Task: estimate the harmonic phonons (PBEsol, with r2SCAN's Born charges) result for GaBAs2 in No. 122.
Answer: ratio of the lowest phonon gap's upper edge to its lower by PBEsol (1 if there is no gap) 1.92, zero-point energy by PBEsol 53.6 meV per atom, vibrational entropy at 298 K by PBEsol 98.0 J/(mol K) and harmonic heat capacity at 298 K by PBEsol 82.4 J/(mol K)